Ba6SeS3Br2 (C2/m)
functional: r²SCAN+rVV10
states at the Fermi level per eV per atom of its element (Ba 5d): 0.62
states at the Fermi level per eV per atom of its element (Se 4p): 0.041
states at the Fermi level per eV per atom of its element (S 3p): 0.028
states at the Fermi level per eV per atom of its element (Br 4p): 0.027

Li3ScB2O6 (P21/c, monoclinic)
functional: r²SCAN
elastic constant (C46): 4.1 GPa

chalcopyrite CuAlSe2 (I-42d)
functional: r²SCAN
theoretical least direct gap: 1.51 eV
expt.: band gap 2.67 eV (chalcopyrite, 298 K)

film of NbN(10-10) (P-6m2) on PtO2(110) (Pnnm)
functional: r²SCAN+rVV10
remark: this method failed a lab check: work of separation
work of separation: 1.38 J/m²